r2SCAN predicts that Bi6MgO8(SO4)2 (C2) has an elastic constant C11 of 65.9 GPa, an elastic constant C12 of 24.7 GPa, an elastic constant C13 of 39.8 GPa, an elastic constant C22 of 101 GPa, an elastic constant C23 of 24.5 GPa and an elastic constant C33 of 105 GPa.
r2SCAN predicts that HfNiPtZn (I-4m2) has an unscreened intraband plasma energy of 2.44 eV, a minimum unscreened plasma energy over polarizations of 1.89 eV, a lowest bulk plasmon energy of 14.28 eV, a solar absorptance α_s (opaque) of 44 %, a VLT (10 nm film) of 19 % and a width of the hyperbolic frequency range of 0.00 eV.
r2SCAN gives Sc3Au2Sn3 (P-62m) a mean atomic volume of 21.3 Å^3/atom.
Experimentally, GaAs (F-43m) has a band gap of 1.42 eV (cubic, direct). HSE06 gives gallium arsenide (GaAs) a calculated E_gap of 1.36 eV.
r2SCAN+rVV10 predicts that NaReO2F4 (P-42_1m) has a hull distance of 0.0 meV per atom, a cohesion energy of 4.73 eV atom⁻¹, a density of 4.78 g/cm3 and a SOC-corrected formation energy of -2.420 eV atom⁻¹.
an estimate of Ce³⁺'s light (r2SCAN+U ΔSCF and a learned potential's force constants, scaled to measurement) gives LiSr4Si4N8F (P4nc) an estimated E_em (Ce³⁺, 5d→4f) of 2.15 eV.
r2SCAN predicts that 197Au Mössbauer spectroscopy of Cs2RbAuF6 (Fm-3m) has a Mössbauer quadrupole splitting of gold of 0.00 mm/s.
HISS predicts that Ga3PAsSb (P3m1) has a mean atomic volume of 23.5 Å^3/atom.
r2SCAN gives HfTaO3N (P2_1) an elastic constant C46 of -5.9 GPa.
r2SCAN+rVV10 gives a cubic YB12(100)/rhombohedral RbLaO2(10-14) stack (remark: this method failed a lab check: work of separation) a work of interfacial separation of 1.54 J/m2.
r2SCAN+rVV10 predicts that Si-Al-O-N glass (cation ratio Si:Al = 58:42, N/(N+O) = 0.18) (remark: a learned potential made the glass) has an average Born effective charge of Al of 2.76 e, an average Born effective charge of N of -2.07 e, an average Born effective charge of O of -1.77 e and an average Born effective charge of Si of 3.18 e.
r2SCAN+rVV10 predicts that RbAmI6 (P-1) has a J_s of 0.21 T.
r2SCAN+SOC gives the (10-10) surface of CaCd2 (P63/mmc) (5.1 Å film) a surface energy γ of 0.73 J/m2.
r2SCAN+rVV10 shifted to the HSE06 gap predicts that BaMg2Bi2 (I4/mmm) has a refractive index n (λ → ∞) of 3.56, a clamped-ion dielectric permittivity ε(∞) of 12.6, a real refractive index (589 nm) of 5.01, a birefringence in the long-wavelength limit of 0.442, a birefringence at 589 nm of 2.448 and a photon energy at which the direct absorption coefficient reaches 1 μm⁻¹ of 1.27 eV.
PBE+U gives beryllium ferrite (BeFe2O4) (Pnma) a net spin moment of 0.00 μ_B/atom.
PET-MAD-S 1.6 (machine-learned potential) predicts that Ge5SnN8 (R-3m) has a compression modulus of 218 GPa.
HSE06 predicts that Ba4RhAsI2 (P2/m) has a calculated minimum direct energy gap of 1.51 eV, a calculated band-gap energy (incl. SOC) of 1.21 eV and a calculated spin-orbit-corrected direct band-gap energy of 1.51 eV.
r2SCAN predicts that AgCdF3 (Pnma) has a modulus of rigidity of 16 GPa and an elastic modulus of 45 GPa.
r2SCAN predicts that FeSi4As4 (P1) has a hull distance of 82 meV per atom, a cohesion energy of 3.96 eV atom⁻¹ and a density of 4.81 g/cm3.
r2SCAN+rVV10 predicts that SrCaSn2Te4 (P2/m) has a hole effective mass at 5° from the a axis of 0.29 m₀, a b-axis hole mass m_h,b of 0.31 m₀ and an effective mass of holes at 5° to the ab-plane normal of 0.39 m₀.
r2SCAN+rVV10 gives Si-Ca-O-N glass (cation ratio Si:Ca = 51:49, N/(N+O) = 0.39) (remark: a learned potential made the glass) a harmonic c_V at 100 K of 0.268 J/g·K, a harmonic c_V at 150 K of 0.420 J/g·K, a harmonic c_V at 200 K of 0.541 J/g·K, a harmonic c_V at 250 K of 0.637 J/g·K, a harmonic c_V at 300 K of 0.713 J/g·K and a harmonic c_V at 400 K of 0.821 J/g·K.
r2SCAN+rVV10 with HSE06 band edges gives the tetragonal ZnSiAs2(101)/tetragonal AgAlS2(101) heterointerface (remark: this method missed its lab check) an E_v(ZnSiAs2) - E_v(AgAlS2) of 1.02 eV and an E_c(ZnSiAs2) - E_c(AgAlS2) of -0.48 eV.
r2SCAN gives MnCr2Se4 (C2/m) (at a temperature of 600 K) a phonon thermal conductivity of 2.1 W/m·K, a phonon thermal conductivity of the isotopically pure crystal of 2.1 W/m·K, a lattice thermal conductivity of a polycrystal with 100 nm grains of 1.8 W/m·K, a thermal diffusivity of the lattice of 1.0 mm²/s, a ρc_v of 1.99 MJ/(m³ K) and a heat-capacity-weighted anharmonic phonon linewidth as a percentage of frequency of 3.2.
LDA predicts that SnBiO2I (I4mm) has an electron effective mass of 0.23 m₀.
r2SCAN+SOC gives holes in the valence band of vacancy-ordered double perovskite cesium hexachlorostannate (Fm-3m) a thermoelectric power at 900 K and a carrier density of 1e+18 cm⁻³ of 833 μV K⁻¹, a thermoelectric power at 900 K and a carrier density of 1e+19 cm⁻³ of 634 μV K⁻¹, a thermoelectric power at 900 K and a carrier density of 1e+20 cm⁻³ of 436 μV K⁻¹ and a thermoelectric power at 900 K and a carrier density of 1e+21 cm⁻³ of 239 μV K⁻¹.
r2SCAN gives PaUAs4 (P4mm) a net spin moment of 0.00 μ_B/atom.
r2SCAN+SOC predicts that Bi2CuScS5 (Cmc2_1) (remark: The undoped crystal's own electrons and holes change the coefficient by 10 μV/K or more up to 10¹⁸ per cm³ at 600 K and up to 10¹⁹ at 900 K, and the second set's often at heavier doping and lower temperature too. Those values, of which some even have their sign reversed, hang on the gap, and on giving electrons and holes the same relaxation time. r2SCAN usually makes a gap too narrow) has a S (undoped, 600 K) of -192 μV K⁻¹ and a S (undoped, 900 K) of -145 μV K⁻¹.
optB88-vdW gives NaLi2BN2 (I4/mmm) a mean atomic volume of 10.7 Å^3/atom.
r2SCAN predicts that ScZr2C2 (Immm) has a modulus of rigidity of 107 GPa, an elastic modulus of 257 GPa, a Poisson ratio (ν) of 0.20, a density of 5.32 g/cm3, a bulk modulus of 140 GPa and an A_U of 0.28.
r2SCAN gives Li2AgAuSnS4 (I222) a lowest optical-branch frequency at the BZ center (negative for an imaginary mode) of -51.53 cm^-1, an average ε_∞ of 5.853 and a directionally averaged long-wavelength refractive index of 2.419.
r2SCAN+rVV10 gives SnTaS3 (Pnma) an unscreened intraband plasma energy of 2.27 eV, a minimum unscreened plasma energy over polarizations of 0.92 eV, a lowest bulk plasmon energy of 0.92 eV, an extent of the optically clear region above the plasmon energy of 0.00 eV, a solar absorptance α_s (opaque) of 62 % and a VLT (10 nm film) of 44 %.
PBEsol gives Sr2CaAlN3 (P4/mmm) a mean atomic volume of 18.0 Å^3/atom.